First-principles data

DFT (r2SCAN) predicts that the 121Sb Mössbauer spectrum of CaSbF₅ in No. 15 has an isomer shift against InSb (Sb) of -6.50 mm/s, a quadrupole coupling (Sb) of 11.41 mm/s, a field gradient Vzz (Sb) of -26.0 ×10²¹ V/m² and a field gradient's asymmetry (Sb) of 0.66.